DFT results

Formula	Space group	System	Method	Result
In2VTe4	P-3m1	-	r²SCAN+rVV10 and PBEsol+U	clamped-ion dielectric permittivity ε(∞) 9.91; ε_ion 2.18; refractive index 3.15; birefringence Δn 0.079; optical reflectivity at photon energies below Eg 0.268; electronic polarisability 41.2 Å³ per formula unit
BaPt(AsO4)2	P-3	-	r2SCAN	mean atoms-in-molecules (AIM) charge on Ba 1.70 e; mean atoms-in-molecules (AIM) charge on Pt 1.77 e; mean atoms-in-molecules (AIM) charge on As 2.78 e; mean atoms-in-molecules (AIM) charge on O -1.13 e
LaCoPtSi2	P4/nmm	in the unit cell of LaIrPtSi2	PBEsol	net magnetic moment μ 0.08 μ_B/atom
Li2HfBr6	P-31m	sheet, 1 ML	rev-vdW-DF2	theoretical minimum vertical band gap 3.382 eV